Tm3PbC (space group Pm-3m) | DFT-r2SCAN | C11 197 GPa | C12 36.7 GPa | C44 63.1 GPa
Y4IrAl3 (space group Pmm2, #25) | DFT-r2SCAN | C11 72.1 GPa | C12 57.0 GPa | C13 58.0 GPa | C22 125 GPa | C23 49.9 GPa | C33 128 GPa
Y3InTe2 (space group Immm, #71) | r²SCAN+rVV10 | C11 92.5 GPa | C12 15.4 GPa | C13 65.6 GPa | C22 157 GPa | C23 15.8 GPa | C33 105 GPa
Ti(N3)Cl3 (space group P-1, #2) | r²SCAN+rVV10 | C24 0.3 GPa | C25 -1.2 GPa | C26 -1.6 GPa | C34 0.3 GPa | C35 -1.1 GPa | C36 -1.7 GPa
Al2TiBr8 (space group C2/c, #15) | r²SCAN+U+rVV10 | C46 -2.6 GPa
Sn2Sb2Te5 (space group P-3m1, #164) | r²SCAN+rVV10 | C11 69.8 GPa | C12 24.9 GPa | C13 20.0 GPa | C33 33.8 GPa | C44 21.4 GPa | C14 -11.0 GPa
Bi4SiSe7 (space group P-3m1) | r²SCAN+rVV10 | C11 89.2 GPa | C12 23.4 GPa | C13 20.3 GPa | C33 40.5 GPa | C44 20.5 GPa | C14 9.7 GPa
CaV2O6 (space group C2/m, #12) | DFT-r2SCAN | C44 62.6 GPa | C55 35.9 GPa | C66 20.7 GPa | C15 -22.0 GPa | C25 -1.2 GPa | C35 -24.0 GPa
MoAlSi (space group P3212) | DFT-r2SCAN | C11 374 GPa | C12 80.5 GPa | C13 90.7 GPa | C33 447 GPa | C44 107 GPa | C15 -4.7 GPa
Y3Ag4Ga2 (space group C2/m, #12) | DFT-r2SCAN | C11 124 GPa | C12 62.0 GPa | C13 51.0 GPa | C22 156 GPa | C23 61.3 GPa | C33 114 GPa
FeSiF6 (space group P-1, #2) | r²SCAN+U | C45 -5.2 GPa | C46 -13.2 GPa | C56 -3.7 GPa
Ta2Ru2SbAs (space group Pm, #6) | DFT-r2SCAN | C44 76.5 GPa | C55 71.8 GPa | C66 71.4 GPa | C15 0.0 GPa | C25 7.6 GPa | C35 -7.0 GPa
Ga2BiSb (space group P-4m2, #115) | r²SCAN+rVV10 | C11 95.4 GPa | C12 18.4 GPa | C13 36.2 GPa | C33 77.9 GPa | C44 37.8 GPa | C66 20.4 GPa
CaFe2(PO4)2(OH) (space group Pbam, #55) | r²SCAN+U | C44 40.8 GPa | C55 41.6 GPa | C66 55.7 GPa
VNiB3 (space group Cmcm, #63) | DFT-r2SCAN | C44 166 GPa | C55 193 GPa | C66 162 GPa
AgBi(CO3)2 (space group C2/c, #15) | DFT-r2SCAN (remark: elastically unstable) | C11 103 GPa | C12 52.3 GPa | C13 48.1 GPa | C22 45.2 GPa | C23 33.4 GPa | C33 128 GPa
Ti5Ta2Nb4 (space group C2/m, #12) | DFT-r2SCAN | C11 168 GPa | C12 111 GPa | C13 117 GPa | C22 178 GPa | C23 110 GPa | C33 166 GPa
SrBiO2(NO3) (space group Cm) | DFT-r2SCAN | C11 116 GPa | C12 26.5 GPa | C13 23.0 GPa | C22 62.0 GPa | C23 33.7 GPa | C33 99.5 GPa
BaAgGa2Si (space group Imm2, #44) | DFT-r2SCAN | C44 41.0 GPa | C55 51.0 GPa | C66 35.6 GPa
SrZnGe (space group P63/mmc, #194) | DFT-r2SCAN | C11 128 GPa | C12 26.8 GPa | C13 21.1 GPa | C33 81.0 GPa | C44 29.9 GPa
La2Pd4InGa3 (space group P-4m2, #115) | DFT-r2SCAN | C11 138 GPa | C12 68.1 GPa | C13 98.7 GPa | C33 121 GPa | C44 22.5 GPa | C66 6.5 GPa
Er2Al3Si2 (space group C2/m) | DFT-r2SCAN | C11 202 GPa | C12 54.9 GPa | C13 32.0 GPa | C22 179 GPa | C23 68.3 GPa | C33 177 GPa
Sr3PtCu (space group P21/m, #11) | DFT-r2SCAN | C11 55.6 GPa | C12 15.1 GPa | C13 11.8 GPa | C22 52.0 GPa | C23 19.7 GPa | C33 38.8 GPa
Ag2BiO3 (space group Pnn2) | DFT-r2SCAN | C11 138 GPa | C12 106 GPa | C13 86.1 GPa | C22 179 GPa | C23 98.5 GPa | C33 116 GPa
eulytite (Bi4Si3O12) | DFT-r2SCAN | C11 144 GPa | C12 26.0 GPa | C44 53.5 GPa
Ti3O5F (space group P-1, #2) | r²SCAN+U | C24 -45.7 GPa | C25 -24.8 GPa | C26 -58.6 GPa | C34 -22.7 GPa | C35 -29.8 GPa | C36 14.1 GPa
C18H20Ag2N4O6S2 (space group P-1) | r²SCAN+rVV10 | C24 0.2 GPa | C25 -0.2 GPa | C26 0.0 GPa | C34 7.7 GPa | C35 -6.1 GPa | C36 -3.4 GPa
Nb3CSb (space group Cmcm) | DFT-r2SCAN | C44 57.9 GPa | C55 90.3 GPa | C66 117 GPa
Sc4Sb2PS (space group P2/m, #10) | DFT-r2SCAN | C44 68.8 GPa | C55 68.5 GPa | C66 50.9 GPa | C15 -16.0 GPa | C25 15.4 GPa | C35 -0.3 GPa
Ti5Si2C3 (space group R-3m, #166) | DFT-r2SCAN | C11 359 GPa | C12 87.3 GPa | C13 103 GPa | C33 365 GPa | C44 157 GPa | C14 -0.8 GPa
Tm2NiSn6 (space group Cmmm, #65) | DFT-r2SCAN | C44 39.2 GPa | C55 59.6 GPa | C66 44.6 GPa
Au5In2Ga (space group P1) | DFT-r2SCAN | C44 5.4 GPa | C55 22.5 GPa | C66 14.5 GPa | C14 -1.7 GPa | C15 -10.1 GPa | C16 3.4 GPa